Calculated properties

BaTeF (No. 12) / r2SCAN+rVV10 / unit cell volume (Z = 4): 331.1 Å³
Co2Zn2Ge (No. 164) / HSE06 / cell volume V (Z = 1): 66.56 Å³
AsP2N5 (No. 8) / SevenNet-0 (machine-learned potential) / conventional cell volume: 165.6 Å³ / number of formula units Z: 2
LiScSe2 (No. 156) / r2SCAN / unit cell volume (Z = 1): 89.92 Å³
Hf2CoSi2 (P4/mbm) / r2SCAN / unit-cell volume (Z = 2): 154.0 Å³
Nb3SeCl7 (No. 156) / r2SCAN+rVV10 / cell volume (Z = 1): 251.9 Å³
SrAl2SnO6 (P4/mmm) / AM05 / cell volume (10 atoms): 103.9 Å³ / volume per atom: 10.39 Å³
COS (carbonyl sulfide) (No. 160) / r2SCAN+rVV10 / volume of the unit cell (hexagonal axes, Z = 3): 177.5 Å³
AlTaO4 (Cmmm) / r2SCAN / conventional cell volume: 124.0 Å³ / number of atoms in the cell: 12
Fe4Ni3PtSi16 (No. 123) / r2SCAN / unit cell volume (24 atoms): 314.2 Å³
NiAsS (Pca21) / PET-OMat-S (machine-learned potential) / unit cell volume: 185.0 Å³ / number of formula units Z: 4 / volume per atom: 15.41 Å³
SrCrMn2F8 (No. 65) / r2SCAN (remark: not the ground state) / unit cell volume: 350.6 Å³ / number of formula units Z: 2 / volume per atom: 14.61 Å³
CsCr2F6 (No. 74) / PBE+U / cell volume V: 610.2 Å³ / number of formula units Z: 4
Nb3GaN (Cmcm) / r2SCAN / volume of the unit cell: 290.2 Å³ / number of formula units Z: 4
LaLuO3 (lanthanum lutetium oxide) (No. 140) / SevenNet-0 (machine-learned potential) / volume of the conventional unit cell (Z = 4): 292.7 Å³
Ca6Mg7 (R-3m) / r2SCAN / cell volume (hexagonal axes, 39 atoms): 1209 Å³ / volume per atom: 31.00 Å³
Si2GeSn (No. 115) / LDA / volume of the unit cell (4 atoms): 94.20 Å³ / volume per atom: 23.55 Å³
HfZrMo4 (F-43m) / r2SCAN / cell volume V: 434.2 Å³ / number of atoms in the cell: 24 / volume per atom: 18.09 Å³
Nb2NiAs (No. 11) / PBEsol / unit cell volume: 120.7 Å³ / number of formula units Z: 2
monoclinic Cu2SiS3 (No. 9) / r2SCAN+rVV10 / conventional cell volume: 413.5 Å³ / number of atoms in the cell: 24
Pt3Se4Te2 (No. 156) / r2SCAN+D3(BJ) / cell volume V (Z = 1): 197.1 Å³ / volume per atom: 21.90 Å³
M'-LuTaO4 (P2/c) / PET-OMat-S (machine-learned potential) / cell volume V (12 atoms): 150.7 Å³ / volume per atom: 12.56 Å³
FeIr3 (No. 221) / PBEsol / volume of the unit cell (Z = 1): 53.52 Å³ / volume per atom: 13.38 Å³
RhCu (P-6m2) / SevenNet-0 (machine-learned potential) / unit cell volume: 26.77 Å³ / number of formula units Z: 1 / volume per atom: 13.39 Å³